Calculated properties

claudetite II (diarsenic trioxide) (space group No. 14) by r²SCAN+D4 -> volume of the unit cell (Z = 4) 335.4 Å³